CoNb2O6 in Pbcn / r²SCAN+D3 / m_spin(Co): 2.55 Bohr magnetons